With the RPA on the bulk modulus (on r²SCAN's orbitals), we obtain for Sc6SbSe5 in C2/m, no. 12 a bulk modulus in the random-phase approximation of 83.7 GPa.